Calculated properties

| Compound | Symmetry | Method | Remark | net magnetic moment per f.u. [Bohr magnetons] |
|---|---|---|---|---|
| LuMoO4 | C2/c | DFT (PBEsol) | other calculations of this phase find no net moment | 0.97 |
| Zr2CuSi | Pmmn | DFT (r2SCAN) | the magnetic order is undecided | 0.00 |
| Ni(CN)2 | C2/m | DFT (r2SCAN) | - | 0.00 |
| Ac2Sn2O7 | Imma | DFT (r2SCAN) | - | 0.00 |
| Na2GeO3 | Cmc21 | DFT (r2SCAN) | - | 0.00 |
| K2MnPdF6 | P21/c | hybrid DFT (HSE06) | - | 3.0 |
| CdZnSi2P4 | I-4 | hybrid DFT (HSE06) | - | 0.00 |
| Ba2NiF6 | P-3m1 | r²SCAN+rVV10 | other calculations of this phase find no net moment | 2.00 |
| RbAg2TaS4 | I-42m | r²SCAN+rVV10 | - | 0.00 |
| RbScCl3 | Pnma | DFT (r2SCAN) | - | 0.00 |
| Ba2IrO6 | Fm-3m | DFT (r2SCAN) | - | 0.81 |
| Tl2CuNiFeS4 | P4222 | HSE06+D3 | - | 0.00 |
| Sc4CoSn | C2/c | DFT (r2SCAN) | - | 0.00 |
| Cs3Ni2F9 | P63/mmc | PBE+U | another spin order may be lower | 6.01 |
| La8Co2N | C2/m | DFT (r2SCAN) | - | 1.09 |
| RaBe2As2 | Pnma | DFT (r2SCAN) | - | 0.00 |